DFT results

| Crystal | Space group | Functional | Remark | Result |
|---|---|---|---|---|
| YCI | C2/m | r²SCAN+D4 | - | volume of the unit cell (12 atoms) 298.7 Å³ |
| AgGaS₂ | P4̄m2 | DFT (PBEsol) | - | unit-cell volume 84.69 Å³; number of atoms in the cell 4 |
| NaLaTe₂ | R3̄m | DFT (PBE) | - | conventional cell volume (hexagonal axes, Z = 3) 422.2 Å³ |
| orpiment (As2S3) | P21/c | DFT-LDA | doubtful: it relaxed to a cell whose proportions differ from the given one's by over 8% | volume of the unit cell (20 atoms) 410.2 Å³; volume per atom 20.51 Å³ |
| Ta₃Si₄ | I4/mmm | HSE06 hybrid DFT | - | volume of the conventional unit cell (14 atoms) 211.6 Å³ |
| Sc3RhZn2 | P-3m1 | r2SCAN meta-GGA | - | cell volume V 106.6 Å³; number of formula units Z 1 |
| imiterite Ag₂HgS₂ | - | r2SCAN meta-GGA | - | conventional cell volume (Z = 2) 207.7 Å³; volume per atom 20.77 Å³ |
| Sc₃HfZr₂Ru₆ | Immm | r2SCAN meta-GGA | - | cell volume (24 atoms) 400.0 Å³; volume per atom 16.66 Å³ |
| Li₂In₂SiSe₆ | Cc | vdW-DF2 | - | cell volume V (44 atoms) 1238 Å³ |
| CsBiF₆ | R3̄ | SevenNet-l3i5 (machine-learned potential) | - | volume of the conventional unit cell (hexagonal axes, Z = 3) 494.5 Å³ |
| Ba₂Au₃Zn | P6̄m2 | DFT (PBE) | - | unit cell volume 174.3 Å³; number of atoms in the cell 6 |
| YSi₂NbO₈ | I4̄m2 | DFT (PBE) | - | unit cell volume (Z = 2) 271.5 Å³ |
| Ta₂W₃IrAl₂ | P4mm | r2SCAN meta-GGA | - | conventional cell volume (8 atoms) 127.0 Å³ |
| LiZr₂N₃ | Immm | r2SCAN meta-GGA | - | unit cell volume 140.5 Å³; number of formula units Z 2; volume per atom 11.71 Å³ |
| CaLaPd₆ | P4/mmm | r2SCAN meta-GGA | - | conventional cell volume 142.8 Å³; number of atoms in the cell 8 |
| TeSe₂ | C2 | r²SCAN+rVV10 | - | volume of the conventional unit cell 172.9 Å³; number of atoms in the cell 6 |
| Hg4Zn4SeS3Te4 | Pm | Stillinger-Weber (force field) | - | unit cell volume 420.5 Å³; number of formula units Z 1; volume per atom 26.28 Å³ |
| Zr₃GaC | Pm3̄m | r²SCAN-L | - | unit-cell volume (5 atoms) 91.06 Å³ |
| CuScW₂O₈ | P2 | MACE-MPA-0 (machine-learned potential) | - | unit cell volume (12 atoms) 144.8 Å³ |
| W₄Hf₃Si₅ | Cm | optB88-vdW | - | cell volume V (Z = 2) 403.9 Å³ |
| AgTlTe | P4/nmm | PET-OMat-S (machine-learned potential) | - | unit cell volume (Z = 2) 182.0 Å³ |
| InGaMgO4 | R3m | PET-OMat-S (machine-learned potential) | - | conventional cell volume (hexagonal axes) 254.0 Å³; number of formula units Z 3 |
| Sc₅TiIn₂N₂ | I4/mmm | DFT (PBEsol) | - | cell volume 334.4 Å³; number of formula units Z 2 |
| RuCu₂ | Cmcm | DFT (PBEsol) | - | unit cell volume (12 atoms) 146.8 Å³ |